Compound & Symmetry & System & Theory & Remark & Result \\
\hline
(10-11) Ti7Cr6 surface & R-3m & thickness t = 12.3 Å & DFT (LDA) & doubtful: it includes the strain energy of another functional's geometry & surface energy 2.78 J/m2 \\
LaAuAs2 & P4/nmm & - & DFT (r2SCAN) & - & mean Bader charge (La) 1.62 e; mean Bader charge (Au) -0.29 e; mean Bader charge (As) -0.66 e \\